Computed values

r2SCAN+rVV10 predicts that P2$_{1}$/c La$_{2}$SiO$_{5}$(010) on a Fm$\bar{3}$m Rh(111) substrate (remark: this method missed its lab check) has a clamped-ion relative permittivity of the film in the thickness direction of 3.66.

r2SCAN+rVV10 predicts that P4$_{2}$/nmc HfO$_{2}$(001) on a P$\bar{6}$m2 WN(10$\bar{1}$2) substrate, which rearranged (remark: this method missed its lab check) has a clamped-ion relative permittivity of the film in the thickness direction of 4.44.